DFT results

1. tetragonal Sc2Ni3IrSi4 [P-4m2]: r2SCAN volume of the conventional unit cell 140.2 Å³, number of atoms in the cell 10, volume per atom 14.02 Å³
2. PdSe2 [Pa-3]: PET-OMAD-S (machine-learned potential) volume of the conventional unit cell 232.7 Å³, number of atoms in the cell 12
3. RbNaSr2Ru6As6 [P4mm]: r2SCAN+rVV10 volume of the conventional unit cell 333.8 Å³, number of formula units Z 1
4. monoclinic InGa3P2Sb2 [Pm]: HSE06 volume of the conventional unit cell 205.4 Å³, number of atoms in the cell 8
5. AgTaO3 [Pm-3m]: PBE volume of the conventional unit cell 63.80 Å³, number of formula units Z 1
6. Hg4Sn4S2Te5Se [P2/m]: r2SCAN volume of the conventional unit cell (16 atoms) 440.1 Å³
7. PtS [P42/mmc]: r2SCAN volume of the conventional unit cell (4 atoms) 74.67 Å³
8. triclinic TlGeF3 [P1]: r2SCAN volume of the conventional unit cell 103.7 Å³, number of atoms in the cell 5, volume per atom 20.74 Å³
9. trigonal Hf9Zr12N22 [P3m1]: r2SCAN volume of the conventional unit cell 519.9 Å³, number of formula units Z 1, volume per atom 12.09 Å³
10. rhombohedral Ni2Te4I [R-3m]: r2SCAN+rVV10 volume of the conventional unit cell (hexagonal axes, Z = 3) 513.2 Å³
11. tetragonal LaRh3P [I4mm]: r2SCAN volume of the conventional unit cell 173.1 Å³, number of atoms in the cell 10
12. Ta3ReS6Se2 [Imm2]: rVV10 volume of the conventional unit cell 484.1 Å³, number of formula units Z 2